Task: estimate the PBEsol result for NaLuTe2 in R-3m, rhombohedral.
Answer: mean atomic volume 29.7 Å3/atom

Task: estimate the r²SCAN result for Sc10Bi3Te3 in P-62m.
Answer: electric field gradient Vzz at Bi 11.4 ×10²¹ V/m², Bi-site field-gradient asymmetry parameter 0.23, abs(CQ) for Bi 116 MHz, highest Bi NQR frequency 19.3 MHz, electric field gradient Vzz at Te 1.35 ×10²¹ V/m² and Te-site field-gradient asymmetry parameter 0.68

Task: estimate the vdW-DF3-opt1 result for SrCu2Ga3 in P6/mmm, hexagonal (on the lattice of SrPd2Ga3).
Answer: DOS within ~0.2 eV of EF 0.312 states/eV per atom

Task: estimate the r²SCAN result for LaMgGa2Al2 in P-3m1, trigonal.
Answer: average net Bader charge per La atom 1.33 e, average net Bader charge per Mg atom 1.52 e, average net Bader charge per Ga atom -1.78 e and average net Bader charge per Al atom 0.36 e

Task: estimate the r²SCAN+U result for K2VF6 in C2/m, monoclinic.
Answer: hole effective mass mh* at 4° from [100] 9.0 m₀, effective hole mass along a direction tilted 4° from the normal to the a–b plane 13 m₀ and m*h,b 14 m₀

Task: estimate the r²SCAN result for the (321) surface of Nb in Im-3m.
Answer: surface energy per unit area 2.42 J/m^2
In experiments on Nb (Im-3m), the mean surface energy is 2.1 J/m² (high temperature, near melting point).

Q: What does HSE06 give for the Sr2SiO3Cl2 (110) surface in I4/m, tetragonal (outermost layer half a plane of Cl, subsurface 2 O, from the bulk band edges)?
A: The surface electron affinity (EA) is 1.59 eV.

Task: estimate the r²SCAN+rVV10 result for ZnC8O4F4·4H2O in P-1, triclinic.
Answer: hole effective mass mh* at 3° from [100] 6.1 m₀ and hole mass 16° off the (010) normal 36 m₀

Q: What does SCAN+rVV10 give for AgSn2TeSe3 in R-3m?
A: The DOS within ~0.4 eV of EF is 0.389 states/eV per atom.

Task: estimate the r²SCAN+rVV10 result for Cu6TaNbTe8 in P-4m2, tetragonal (remark: without LO-TO splitting).
Answer: maximum zone-center phonon frequency (no LO-TO splitting) 266 cm⁻¹

Task: estimate the r²SCAN result for Y4CoAu3 in P4/mmm, tetragonal.
Answer: electronic DOS at the Fermi energy 0.55 per eV per atom

Task: estimate the r²SCAN result for a neutral Al vacancy (next to 8 Al, 2 Nb and 2 Ti) in TiNbAl6 in C2/m (24-atom cell).
Answer: average outward displacement of the defect's nearest neighbors -0.012 Å and largest displacement of a host atom 0.066 Å